Simulation summary

Pd3Cu3Ga2 (Pmmm, No. 47) by r2SCAN -> volume of the unit cell 107.2 Å³, number of atoms in the cell 8, volume per atom 13.40 Å³
Pb2SnTiO6 (R3m) by PBEsol -> volume of the conventional unit cell (hexagonal axes) 388.9 Å³, number of formula units Z 3
Ru2Pt7 (P-31m, No. 162) by LDA -> unit cell volume (Z = 1) 129.7 Å³
Cd5ZnS4Se2 (Pmm2, No. 25) by vdW-DF -> volume of the conventional unit cell 325.7 Å³, number of atoms in the cell 12
Ga2Al2As3Sb (Cmm2, No. 35) by LDA -> unit cell volume 379.4 Å³, number of formula units Z 2
BaB2O3(OH)2 (P2/c, No. 13) by r2SCAN -> unit cell volume 592.8 Å³, number of formula units Z 6
Mo4MgGeC2 (P-6m2, No. 187) by optPBE-vdW -> unit-cell volume 112.7 Å³, number of atoms in the cell 8
PbCl2 (Cmce, No. 64) by rev-vdW-DF2 -> cell volume (Z = 4) 380.1 Å³
Ni3RuB2 (C2/m, No. 12) by r2SCAN -> unit cell volume (Z = 4) 224.2 Å³, volume per atom 9.340 Å³
TiAlMo5 (Fmm2) by EAM (force field) -> volume of the conventional unit cell (28 atoms) 453.9 Å³
WGa12 (Im-3) by PBEsol -> cell volume V (Z = 2) 429.8 Å³
CsRb2Na3As2 (R-3m) by HSE06 -> conventional cell volume (hexagonal axes) 924.2 Å³, number of atoms in the cell 24